DFT results

With r²SCAN+rVV10, we obtain for monoclinic Rb<sub>3</sub>ZrSe<sub>3</sub> [C2/m] an electron density of states mass of 0.49 m_e, an effective density of conduction states at 300 K of 8.7e+18 per cm³, a distance to the next conduction band of 0.50 eV, a hole mass of 4.3 m_e, a hole density of states mass of 5.7 m_e and an effective density of valence states at 300 K of 3.5e+20 per cm³.

Calculations on tetragonal Mg<sub>2</sub>Pd<sub>6</sub>Pt [P4<sub>2</sub>/mnm] with r2SCAN yield a volume of 15.2 Å³/atom.

With r²SCAN+rVV10 shifted to the HSE06 gap, we obtain for Rb2AgBiCl6 [I4/m] a refractive index at long wavelengths of 1.94, an electronic permittivity of 3.75, a refractive index at 589 nm of 2.02, a birefringence at long wavelengths of 0.021, a birefringence at 589 nm of 0.028 and a Abbe number of 15.

With HSE06, we obtain for rhombohedral Sr<sub>2</sub>ZnSbO<sub>6</sub> [R-3] a calculated gap of one spin of 4.49 eV.

Calculations on Al at the Sb position (Al<sub>Sb</sub>) in rhombohedral antimony triiodide [R-3] (in equilibrium with the phases into which the crystal would decompose) with r²SCAN+rVV10 with HSE06 band edges (remark: further charges may be stable) yield a formation energy with Fermi level in mid gap of 0.28 eV.

With r2SCAN, we obtain for tetragonal CaPdGa<sub>2</sub>Al<sub>4</sub> [P4/mmm] an elastic constant (C11) of 159 GPa, an elastic constant (C12) of 23.1 GPa, an elastic constant (C13) of 69.2 GPa, an elastic constant (C33) of 132 GPa, an elastic constant (C44) of 55.6 GPa and an elastic constant (C66) of 39.8 GPa.

Calculations on cubic BaSrYBiO<sub>6</sub> [F-43m] with r2SCAN yield a quadrupole coupling size (O) of 4.22 MHz and a highest NQR line (O) of 1.25 MHz.

With r2SCAN, we obtain for monoclinic SrCaCuO<sub>3</sub> [C2/m] a rms displacement at 298 K (Cu, a) of 0.064 Å, a rms displacement at 298 K (Cu, b) of 0.059 Å, a rms displacement at 298 K (Cu, c) of 0.082 Å, a rms displacement at 298 K (O, a) of 0.075 Å, a rms displacement at 298 K (O, b) of 0.078 Å and a rms displacement at 298 K (O, c) of 0.096 Å.

Calculations on CaF [P4/nmm] with r²SCAN+rVV10 yield a unscreened plasma energy of free electrons of 3.58 eV, a least unscreened plasma energy over polarisations of 0.59 eV, a lowest plasmon of 2.76 eV, an interband onset of 4.51 eV, a width of clear window above plasmon of 1.75 eV and a plasmonic quality −ε1/ε2 at 633 nm of 0.04.

Calculations on a defect pair of interstitial C and a substitutional Ga atom (C<sub>i</sub>–Ga<sub>Si</sub>) in silicon (Si) with r2SCAN yield a binding energy (positive if they attract) (Ga_Si(-1) + C_i(+1) → Ga_Si–C_i(0)) of 0.79 eV and a binding energy (positive if they attract) (Ga_Si(-1) + C_i(0) → Ga_Si–C_i(-1)) of 0.36 eV.

Calculations on O on P's site in Cd2SnSiP4 [I-4] (in the growth that favours it most) with r²SCAN with HSE06 band edges (remark: further charges may be stable) yield a formation energy with Fermi level at valence band top (charge +1) of 1.31 eV, a formation energy with Fermi level at valence band top (charge 0) of 2.34 eV and a formation energy with Fermi level at valence band top (charge -1) of 3.23 eV.

Calculations on tetragonal TaTi<sub>2</sub>C<sub>3</sub> [P4/nmm] with PBEsol yield a density of 8.400 g/cm³, a mean distance to the nearest neighbour of 2.126 Å, a lattice constant a of 3.084 Å, a lattice constant c of 13.00 Å and a mean distance from the Ti site to its 6 nearest neighbours of 2.170 Å.

Calculations on cubic ZrFe<sub>4</sub>Ni [F-43m] with r2SCAN yield an absorption of a small sphere in water (400 to 700 nm) of 15 μm²/μm³ and an absorption of a small sphere in water (700 to 1350 nm) of 3.3 μm²/μm³.

With r2SCAN, we obtain for Ag3HgBr2F6 [C2/m] a distance to the next valence band of its spin of 0.21 eV.

With PBEsol, we obtain for monoclinic Na<sub>3</sub>H<sub>3</sub>I<sub>2</sub>ClBr<sub>3</sub> [Cm] a mean electronic relative permittivity of 3.067 and a long-wavelength refractive index (mean over directions) of 1.751.

Calculations on cubic Bi<sub>12</sub>CoO<sub>20</sub> [I23] with r²SCAN+U yield a site moments (Co) of 2.98 μB.

Calculations on orthorhombic Ta<sub>3</sub>NiB<sub>3</sub> [Cmcm] with r2SCAN yield an absorption of a small sphere in water (400 to 700 nm) of 12 μm²/μm³ and an absorption of a small sphere in water (700 to 1350 nm) of 5.4 μm²/μm³.

With PBEsol, we obtain for tetragonal V<sub>5</sub>RhCd<sub>2</sub> [P-4m2] a volume of 14.5 Å³/atom.

Calculations on the (11-1) surface of Nb8Mn12Be3Zn [P2/m] (no spin) with PBEsol yield a surface energy of 3.24 J/m2.

Calculations on triclinic Rh<sub>2</sub>PdAl<sub>8</sub> [P-1] with r2SCAN yield a mean Bader basin volume (Rh) of 32.9 Å³ and a mean Bader basin volume (Pd) of 27.1 Å³.

Calculations on olivine-type CaMnGeO<sub>4</sub> (at 300 K) with r²SCAN+U yield a frequency below which heat is carried (50%) of 55 cm-1 and a frequency below which heat is carried (90%) of 143 cm-1.

Calculations on AuAl5S8 [F-43m] with r2SCAN yield a formation energy of -1.08 eV/atom.

Calculations on orthorhombic TiSn<sub>3</sub>O<sub>8</sub> [Immm] with r2SCAN yield a Frohlich coupling (hole) of 2.7 and a Frohlich coupling (electron) of 2.6.

With HSE06, we obtain for C16H10CdCl2N10S2 [P-1] an electronic permittivity of 2.90, a refractive index of 1.70, a birefringence of 0.327, a reflectance below the gap of 0.068 and an electronic polarisability of 47.2 Å³ per formula unit.